Calculated properties

With r²SCAN+U, we obtain for LiMnO(PO4) (P-1, no. 2) an elastic stiffness constant C24 of 23.2 GPa, an elastic stiffness constant C25 of 0.1 GPa, an elastic stiffness constant C26 of -10.7 GPa, an elastic stiffness constant C34 of -12.5 GPa, an elastic stiffness constant C35 of -30.9 GPa and an elastic stiffness constant C36 of 4.1 GPa.

With r²SCAN+rVV10, we obtain for ordered YSb0.75As0.25 (Cmmm, no. 65) an elastic stiffness constant C11 of 125 GPa, an elastic stiffness constant C12 of 20.4 GPa, an elastic stiffness constant C13 of 62.2 GPa, an elastic stiffness constant C22 of 168 GPa, an elastic stiffness constant C23 of 20.9 GPa and an elastic stiffness constant C33 of 123 GPa.

Calculations on In4B6O15 (R3) with r2SCAN yield an elastic stiffness constant C11 of 88.2 GPa, an elastic stiffness constant C12 of 37.7 GPa, an elastic stiffness constant C13 of 72.1 GPa, an elastic stiffness constant C33 of 218 GPa, an elastic stiffness constant C44 of 58.1 GPa and an elastic stiffness constant C14 of -14.0 GPa.

Calculations on CoPt2 (Pnma) with r2SCAN yield an elastic stiffness constant C11 of 381 GPa, an elastic stiffness constant C12 of 196 GPa, an elastic stiffness constant C13 of 144 GPa, an elastic stiffness constant C22 of 333 GPa, an elastic stiffness constant C23 of 208 GPa and an elastic stiffness constant C33 of 368 GPa.

Calculations on C7H6ClNO4S (P-1, no. 2) with r²SCAN+rVV10 yield an elastic stiffness constant C11 of 36.8 GPa, an elastic stiffness constant C12 of 16.1 GPa, an elastic stiffness constant C13 of 11.8 GPa, an elastic stiffness constant C22 of 27.3 GPa, an elastic stiffness constant C23 of 13.1 GPa and an elastic stiffness constant C33 of 19.4 GPa.

Calculations on La6Au2ON (P2_1/c, no. 14) with r²SCAN+rVV10 yield an elastic stiffness constant C46 of 0.6 GPa.

Calculations on ScMoB3 (Cmcm, no. 63) with r2SCAN yield an elastic stiffness constant C11 of 425 GPa, an elastic stiffness constant C12 of 137 GPa, an elastic stiffness constant C13 of 124 GPa, an elastic stiffness constant C22 of 577 GPa, an elastic stiffness constant C23 of 78.6 GPa and an elastic stiffness constant C33 of 577 GPa.

Calculations on Mg16GaAl12 (Cm, no. 8) with r2SCAN yield an elastic stiffness constant C46 of -1.6 GPa.

With r²SCAN+rVV10 and r²SCAN, we obtain for ZrGeTe4 (Cmc2_1, no. 36) an elastic stiffness constant C11 of 89.7 GPa, an elastic stiffness constant C12 of 14.3 GPa, an elastic stiffness constant C13 of 14.0 GPa, an elastic stiffness constant C22 of 31.1 GPa, an elastic stiffness constant C23 of 15.0 GPa and an elastic stiffness constant C33 of 73.5 GPa.

With r²SCAN+rVV10, we obtain for Y2I3 (C2/m, no. 12) an elastic stiffness constant C44 of 10.9 GPa, an elastic stiffness constant C55 of 6.8 GPa, an elastic stiffness constant C66 of 9.8 GPa, an elastic stiffness constant C15 of 1.2 GPa, an elastic stiffness constant C25 of -0.9 GPa and an elastic stiffness constant C35 of -2.3 GPa.

With r2SCAN, we obtain for Sc4Pd3Al (P4/mmm) an elastic stiffness constant C11 of 151 GPa, an elastic stiffness constant C12 of 85.0 GPa, an elastic stiffness constant C13 of 88.2 GPa, an elastic stiffness constant C33 of 131 GPa, an elastic stiffness constant C44 of 50.3 GPa and an elastic stiffness constant C66 of 56.1 GPa.

With r2SCAN, we obtain for Y2Ir5GaB2 (P4/mbm) an elastic stiffness constant C11 of 348 GPa, an elastic stiffness constant C12 of 161 GPa, an elastic stiffness constant C13 of 162 GPa, an elastic stiffness constant C33 of 305 GPa, an elastic stiffness constant C44 of 106 GPa and an elastic stiffness constant C66 of 123 GPa.

With r2SCAN, we obtain for Cs2Al2As2O7 (Imm2, no. 44) an elastic stiffness constant C44 of 11.9 GPa, an elastic stiffness constant C55 of 31.3 GPa and an elastic stiffness constant C66 of 18.6 GPa.

With r2SCAN, we obtain for RbAu (Pm-3m, no. 221) an elastic stiffness constant C11 of 25.5 GPa, an elastic stiffness constant C12 of 11.3 GPa and an elastic stiffness constant C44 of 10.8 GPa.

With r2SCAN, we obtain for Ca2LuRuO6 (P2_1/c, no. 14) an elastic stiffness constant C46 of 5.5 GPa.

With r²SCAN+U, we obtain for CaMnF6 (R-3, no. 148) an elastic stiffness constant C15 of -12.1 GPa.

Calculations on LaPd8P2 (C2/m, no. 12) with r2SCAN yield an elastic stiffness constant C44 of 62.9 GPa, an elastic stiffness constant C55 of 64.5 GPa, an elastic stiffness constant C66 of 45.4 GPa, an elastic stiffness constant C15 of -0.5 GPa, an elastic stiffness constant C25 of -7.5 GPa and an elastic stiffness constant C35 of 19.3 GPa.

Calculations on Sc4Pd3Ag (P4/mmm, no. 123) with r2SCAN yield an elastic stiffness constant C11 of 160 GPa, an elastic stiffness constant C12 of 94.2 GPa, an elastic stiffness constant C13 of 82.3 GPa, an elastic stiffness constant C33 of 168 GPa, an elastic stiffness constant C44 of 41.5 GPa and an elastic stiffness constant C66 of 42.6 GPa.

Calculations on α-Gd2Mo3O12 with r2SCAN yield an elastic stiffness constant C46 of 1.1 GPa.

Calculations on Ta3Ru5 (Cmmm, no. 65) with r2SCAN yield an elastic stiffness constant C11 of 387 GPa, an elastic stiffness constant C12 of 227 GPa, an elastic stiffness constant C13 of 236 GPa, an elastic stiffness constant C22 of 400 GPa, an elastic stiffness constant C23 of 208 GPa and an elastic stiffness constant C33 of 402 GPa.

With r²SCAN+rVV10, we obtain for Y6TeSe5 (C2/m, no. 12) an elastic stiffness constant C11 of 126 GPa, an elastic stiffness constant C12 of 48.9 GPa, an elastic stiffness constant C13 of 65.9 GPa, an elastic stiffness constant C22 of 128 GPa, an elastic stiffness constant C23 of 66.3 GPa and an elastic stiffness constant C33 of 108 GPa.

With r2SCAN, we obtain for Ca3Au4Zn7 (C2/m, no. 12) an elastic stiffness constant C46 of -4.9 GPa.

With r2SCAN, we obtain for CaAsP2 (P-1, no. 2) an elastic stiffness constant C11 of 131 GPa, an elastic stiffness constant C12 of 27.8 GPa, an elastic stiffness constant C13 of 24.2 GPa, an elastic stiffness constant C22 of 81.4 GPa, an elastic stiffness constant C23 of 30.6 GPa and an elastic stiffness constant C33 of 103 GPa.

With r²SCAN+rVV10, we obtain for C12H18BBrN3P (P-1) an elastic stiffness constant C44 of 7.5 GPa, an elastic stiffness constant C55 of 3.7 GPa, an elastic stiffness constant C66 of 3.5 GPa, an elastic stiffness constant C14 of -0.1 GPa, an elastic stiffness constant C15 of -1.3 GPa and an elastic stiffness constant C16 of 0.5 GPa.